First-principles data

PET-MAD-S 1.6 (machine-learned potential) predicts that InP (indium phosphide) has a unit cell volume of 205.8 Å³ and a number of atoms in the cell of 8.
r²SCAN predicts that Gd₂MoO₅ [#87] has a unit cell volume (32 atoms) of 437.1 Å³.
PBEsol+D3(BJ) gives CdHgSe₂ [#122] a unit cell volume of 454.6 Å³ and a number of formula units Z of 4.
HSE predicts that Sr2AsAt [R-3m] has a unit cell volume (hexagonal axes) of 449.5 Å³ and a number of formula units Z of 3.
GFN1-xTB (tight binding) predicts that ordered Si₀.₅Sn₀.₅ [#40] has a unit cell volume of 426.2 Å³ and a number of atoms in the cell of 16.
HISS predicts that RuCo5 [Cmmm] (remark: doubtful: the cell isn't fully relaxed) has a unit cell volume of 152.0 Å³ and a number of atoms in the cell of 12.
MACE-MPA-0 (machine-learned potential) gives Na₂CuAsS₄ [#121] a unit cell volume of 380.4 Å³ and a number of formula units Z of 2.
r²SCANh gives ZnAlAsS [#29] a unit cell volume of 338.2 Å³, a number of formula units Z of 4 and a volume per atom of 21.14 Å³.
r²SCAN+rVV10 predicts that Sr₆Bi₃O₂ [#139] has a unit cell volume (22 atoms) of 674.7 Å³.
r²SCAN gives Ta5VCoSb [Pmm2] a unit cell volume (8 atoms) of 135.2 Å³.
vdW-DF3-opt1 predicts that L12 titanium trialuminide [#221] has a unit cell volume of 62.49 Å³, a number of atoms in the cell of 4 and a volume per atom of 15.62 Å³.
r²SCAN+rVV10 gives Ag₂TiSnO₆ [#2] a unit cell volume of 493.2 Å³, a number of atoms in the cell of 40 and a volume per atom of 12.33 Å³.